First-principles data

Cs₂SiSe₄ in C2/m, T/K = 300; r²SCAN+rVV10; 3rd-order/2nd-order force ratio in percent for thermal displacements with classical statistics: 22; 100 × τ_4ph⁻¹/τ_total⁻¹ for heat-carrying modes: 10; off-diagonal contribution to lattice thermal conductivity in percent: 17
BaGeP₂ in I4̄2d, T/K = 600; r²SCAN+rVV10; 3rd-order/2nd-order force ratio in percent for thermal displacements with classical statistics: 27; 100 × τ_4ph⁻¹/τ_total⁻¹ for heat-carrying modes: 22; off-diagonal contribution to lattice thermal conductivity in percent: 20
Cs3LaY2S6 in C2/m, at 300 K; r²SCAN+rVV10; 3rd-order/2nd-order force ratio in percent for thermal displacements with classical statistics: 19; 100 × τ_4ph⁻¹/τ_total⁻¹ for heat-carrying modes: 10; off-diagonal contribution to lattice thermal conductivity in percent: 5
Ba₃MgSi₂ in Ibam, T/K = 300; r²SCAN; 3rd-order/2nd-order force ratio in percent for thermal displacements with classical statistics: 21; 100 × τ_4ph⁻¹/τ_total⁻¹ for heat-carrying modes: 9; off-diagonal contribution to lattice thermal conductivity in percent: 7